DFT results

Crystal	Symmetry	System	Functional	Theoretical E_g^dir [eV]
Rb2AuCuSe2	No. 12	+2% uniaxial strain along [100], other dimensions held	GGA-PBEsol	1.354